DFT results

crystal; space group; functional; ΔE_hull [meV atom⁻¹]; cohesive energy per atom [eV atom⁻¹]; DOS at EF [per eV per atom]; bare linear specific-heat coefficient γb [mJ/(mol K²)]; density [g/cm3]; energy of formation including the spin-orbit interaction [eV atom⁻¹]
Ba2PtP2; C2/m; r2SCAN+rVV10; 77; 4.71; 0.40; 4.65; 6.69; -1.164